DFT results

compound, symmetry, functional, reflectance at 450 nm [%], reflectance at 550 nm [%], reflectance at 633 nm [%], reflectance at 650 nm [%]
Cu₂PtAl, "I4̄m2, No. 119", DFT-r2SCAN, 49, 61, 68, 69
Zr₃NiCuAuAl₃, "P6̄, No. 174", DFT-r2SCAN, 51, 52, 55, 56
RhGa₅, "I4/mcm, No. 140", DFT-r2SCAN, 61, 59, 56, 55
Y₃CuGa₃Si₂, "P6̄2m, No. 189", DFT-r2SCAN, 57, 51, 55, 56
MgNi2In2, P-3m1, DFT-r2SCAN, 48, 45, 39, 40
BaCuAg, P-6m2, DFT-r2SCAN, 46, 54, 57, 58
YPd₆Ge, "P4/mmm, No. 123", DFT-r2SCAN, 56, 57, 57, 57
HoAu₄, "I4/m, No. 87", DFT-r2SCAN, 55, 58, 60, 61
Ba₂PdPt₃Bi₄, "P4̄m2, No. 115", r²SCAN+rVV10, 41, 41, 46, 49
SrPt6B2, P6/mmm, DFT-r2SCAN, 53, 50, 50, 49
V2MnNi9, P4/mmm, DFT-r2SCAN, 69, 69, 67, 67
HoRu₂Si₂, "I4/mmm, No. 139", DFT-r2SCAN, 38, 46, 47, 46